GGA-PBE gives Cs4 Ga7 V2 (#166) a cell volume (hexagonal axes) of 1204 Å³ and a number of atoms in the cell of 39.